tetragonal Cs2SnBr2Cl4 (space group I4/mmm) was studied in the RPA on the volume (on PBEsol's orbitals), where its RPA atomic volume equals 32.06 A^3/atom.